DFT results

| formula | method | remark | result |
|---|---|---|---|
| SnTe(100) on top of As₂Te₃(201) | r2SCAN+rVV10 | - | work of interfacial separation 0.32 J m-2; shortest film–substrate distance 3.11 Å; interfacial dipole -0.17 eV |
| HgCdO₂(100) on top of Ca₃PN(110) | r2SCAN+rVV10 | - | work of interfacial separation 1.18 J m-2; shortest film–substrate distance 2.25 Å |
| Ag(110) on top of Ge₂As₂Te₅(0001) | r2SCAN+rVV10 | this method failed a lab check: work of separation | work of interfacial separation 0.927 J m-2 |
| GaAs(110) on top of RbNdO₂(10-14) | r2SCAN+rVV10 | - | work of interfacial separation 0.583 J m-2; shortest film–substrate distance 1.85 Å; interfacial dipole 2.21 eV |
| TiN(100) on top of NbB(001) | r2SCAN+rVV10 | - | work of interfacial separation 2.10 J m-2; shortest film–substrate distance 2.22 Å; ΔΦ (TiN relative to NbB) -0.602 eV |
| Pd(100) on top of MgSe(100) | r2SCAN+rVV10 | this method failed a lab check: work of separation | work of interfacial separation 1.76 J m-2 |
| Fm-3m MgO(100) on 4H SiC(10-10) | r2SCAN+rVV10 | - | work of interfacial separation 1.04 J m-2; shortest film–substrate distance 1.71 Å; interfacial dipole -1.90 eV |
| MgAl₂O₄(110) on top of ZrOS(110) | r2SCAN+rVV10 | - | work of interfacial separation 1.92 J m-2; shortest film–substrate distance 1.79 Å; interfacial dipole -0.914 eV |
| P4/mmm MnIr(110) on P-3m1 CaCd2Sb2(0001) | r2SCAN+rVV10 | this method failed a lab check: work of separation | work of interfacial separation 2.19 J m-2 |
| Cs₂O(0001) on top of rhombohedral InSe(0001) | r2SCAN+rVV10 | - | work of interfacial separation 0.403 J m-2; shortest film–substrate distance 3.92 Å; interfacial dipole -2.35 eV |
| ErMg(100) on top of Mg(0001) | r2SCAN+rVV10 | - | work of interfacial separation 1.66 J m-2; shortest film–substrate distance 3.11 Å; ΔΦ (ErMg relative to Mg) -0.790 eV |
| Ru(0001) on top of InGaZnO₄(11-20) | r2SCAN+rVV10 | this method failed a lab check: work of separation | work of interfacial separation 1.76 J m-2 |